First-principles data

We ran ensemble Monte Carlo (on r2SCAN's valleys corrected by HSE06) on MgZnO2 [P3m1] (bands: hse06, direction: fastest, kelvin: 300, field: 300, length: 50) (remark: still rising where the simulation ends) and found that its maximum drift velocity of electrons is 2.20 10⁷ cm/s.